Calculated properties

## ZrTaC in C2/m, no. 12
r2SCAN+SOC results
volume of the conventional unit cell: 184.3 Å³
number of atoms in the cell: 12

## Y2Ga3Ge2 in C2/m, no. 12
r²SCAN results
volume of the conventional unit cell (Z = 2): 279.9 Å³

## scandium vanadate in C2/m, no. 12
r2SCAN+rVV10 results
volume of the conventional unit cell: 299.3 Å³
number of formula units Z: 4

## α-PbO2-type GeO2 in Pbcn
revPBE+D3 results
volume of the conventional unit cell (12 atoms): 116.3 Å³
volume per atom: 9.691 Å³